DFT results

With r2SCAN, we obtain for TlCuSn2S4 (space group Cmcm) an average QTAIM charge of Tl of 0.65 e, an average QTAIM charge of Cu of 0.54 e, an average QTAIM charge of Sn of 1.33 e and an average QTAIM charge of S of -0.96 e.

Calculations on rock-salt HfN (space group Fm-3m) with LDA yield a mean density of states in a window of roughly ±0.4 eV centred on E_F of 0.286 states/eV per atom.

Calculations on monoclinic Na2H2ClF3 (space group Pm) (+3% biaxial strain in the (001) plane) with MACE-MPA-0 (machine-learned potential) yield a lowest ω_opt(Γ) (< 0 if imaginary) of 53.89 cm^-1.

With r2SCAN, we obtain for SrRhCu2 (space group R-3m) a mean Sr Bader volume of 20.3 Å³, a mean Rh Bader volume of 25.5 Å³ and a mean Cu Bader volume of 17.1 Å³.

Calculations on monoclinic Sc6AsS3 (space group P21/m) with r2SCAN yield a resistivity–mean free path product along the worst axis of 40.8 ×10⁻¹⁶ Ω m².

With r2SCAN, we obtain for Sr6HoSc(BO3)6 (space group R-3) (at 300 K) a 100 × F_cubic/F_harmonic at classical thermal displacements of 13, a percent 4-phonon contribution to τ⁻¹ of heat-carrying phonons of 13 and a percentage contribution of tunneling to thermal conductivity of 25.

Calculations on triclinic Fe13Si2 (space group P-1) with r2SCAN yield a DOS at E_F of 0.47 per eV per atom.

Calculations on trigonal Ac2PH2I (space group P-3m1) with r2SCAN yield an occupied H 1s band centre relative to the VBM of -2.23 eV, a number of electrons in occupied 5p states per I atom of 5.2 and an occupied I 5p band centre relative to the VBM of -3.24 eV.

Calculations on tetragonal Ga2GeTe (space group I-42d) (at 300 K) with r2SCAN+rVV10 yield a median mean free path of heat-carrying phonons of 91 nm, a median v_g of heat-carrying phonons of 2.0 km/s and a median relaxation time of heat-carrying phonons of 45 ps.

With r2SCAN, we obtain for NiAs-type NiPo a number of electrons in occupied 3d states per Ni atom of 9.0, an occupied Ni 3d band center relative to the Fermi level of -1.76 eV, a number of electrons in occupied 6p states per Po atom of 4.2 and an occupied Po 6p band center relative to the Fermi level of -4.20 eV.

With r2SCAN+rVV10, we obtain for the Na(110) (Im-3m)/Nb3Te4(10-10) (P63/m) interface a work of separation of 0.938 J/m2, a minimum atom–atom distance between film and substrate of 3.07 Å and a contact potential difference V_CPD of -1.88 eV.

Calculations on Fd-3m ZnGa2O4(100) on Fm-3m Rh(100) with r2SCAN+rVV10 (remark: this method missed its lab check) yield a film's static dielectric constant along the surface normal of 10.5.

Calculations on V3B2(100) (P4/mbm) deposited on SrO(100) (Fm-3m) with r2SCAN+rVV10 with HSE06 band edges (remark: this method failed a lab check: a barrier's change between two metals on one substrate) yield a φ_Bn of 0.833 eV and a φ_Bp of 3.94 eV.

With r2SCAN + SOC, we obtain for n-type carriers in orthorhombic ErSCl (space group Pmmn) a Seebeck coefficient at 900 K and a carrier concentration of 1e+18 cm⁻³ of -760 μV/K, a Seebeck coefficient at 900 K and a carrier concentration of 1e+19 cm⁻³ of -562 μV/K, a Seebeck coefficient at 900 K and a carrier concentration of 1e+20 cm⁻³ of -366 μV/K and a Seebeck coefficient at 900 K and a carrier concentration of 1e+21 cm⁻³ of -183 μV/K.

Calculations on tetragonal Ni5AlAs (space group P4/mmm) with PBEsol yield a mean density of states in a window of roughly ±0.2 eV centred on E_F of 0.197 states/eV per atom, a G_Hill of 89.14 GPa, an aggregate Young's modulus Y (VRH) of 231.7 GPa, a C11 of 280.1 GPa, a C12 of 139.2 GPa and a C13 of 155.8 GPa.

Calculations on CoPdO3 (space group R-3) with r2SCAN+U shifted to the HSE06 gap yield a calculated absorption onset relative to the band gap of 0.01 eV, a photon energy at which the direct absorption coefficient reaches 10 μm⁻¹ of 2.46 eV, a direct absorption coefficient at 589 nm of 0.00 per μm and an ideal solar cell efficiency η (thickness L = 0.5 μm, direct absorption) of 16.6 %.